Simulation summary

[HSE06 hybrid DFT] MgZn₃S₄ (space group P4̄3m, No. 215): cell volume = 164.9 Å³, number of formula units Z = 1
[GGA-PBEsol] Rb₂AsCl₅ (space group I4mm, No. 107): cell volume = 488.8 Å³, number of atoms in the cell = 16, volume per atom = 30.55 Å³
[GGA-PBE] Zr₆SiSb₂ (space group P6̄2m, No. 189): cell volume = 196.1 Å³, number of atoms in the cell = 9, volume per atom = 21.79 Å³
[GGA-PBEsol] PdSe2 (space group Pa-3): cell volume (Z = 4) = 232.9 Å³, volume per atom = 19.41 Å³
[r2SCAN meta-GGA] 6R-CaGe₂: cell volume (hexagonal axes) = 422.0 Å³, number of atoms in the cell = 18
[r2SCAN meta-GGA] Fe2TiAl (space group Fm-3m): cell volume = 194.2 Å³, number of formula units Z = 4
[GGA-PBEsol] Ga2In3P2Sb3 (space group Cm): cell volume (20 atoms) = 567.5 Å³, volume per atom = 28.38 Å³
[r2SCAN meta-GGA] Na2CuAg3 (space group P63/mmc): cell volume (Z = 2) = 231.7 Å³, volume per atom = 19.31 Å³
[r2SCAN meta-GGA] Er₂CrS₄ (space group Pca2₁, No. 29): cell volume (Z = 8) = 1162 Å³
[r²SCAN+rVV10] K₅SbH₃I (space group Pmc2₁, No. 26): cell volume (20 atoms) = 594.6 Å³
[PET-OMat-S (machine-learned potential)] Pd4InGa5 (space group Cm): cell volume = 352.5 Å³, number of formula units Z = 2
[SevenNet-0 (machine-learned potential)] Ca₃PH₃ (space group Pm3̄m, No. 221): cell volume = 159.3 Å³, number of formula units Z = 1